Calculated properties

K1 O9 Rb1 Si4 [No. 146] by r²SCAN -> magnetic moment 0.00 μB per formula unit
Cu4 O4 V1 [No. 15] by r2SCAN+U -> total spin moment per formula unit 0.00 μB
In1 Ni4 Pt1 [No. 187] by r²SCAN (remark: another spin order may be lower) -> total magnetic moment per formula unit 1.27 μB
Fe1 O32 Ti15 [No. 119] by r2SCAN+U (remark: the magnetic order is undecided) -> total magnetic moment 4.00 μB/formula unit
La1 Mn2 Si2 [No. 139] by GGA-PBE -> magnetic moment 0.00 μB per formula unit
europium(II) tungstate (EuWO4) [No. 88] by r2SCAN+D4 -> total spin moment 7.00 μB/formula unit
Co1 La2 O5 Rb1 [No. 127] by r2SCAN+U -> net moment 2.00 μB/formula unit
Mn1 Ni1 Sb2 [No. 164] by r²SCAN -> total spin moment 0.00 μB/formula unit
Mg2 Nb1 Ni3 Sb3 [No. 44] by r²SCAN -> magnetic moment per formula unit 0.00 μB
CrRhAs [P-62m] by r²SCAN -> total spin moment per formula unit 0.00 μB
CsMgCo2O6 [P-1] by r²SCAN (remark: the magnetic order is undecided) -> net magnetic moment 3.0 μB per formula unit
calcium metaborate dihydrate (CaB2O2(OH)4) [No. 15] by r2SCAN+rVV10 -> total magnetic moment per formula unit 0.00 μB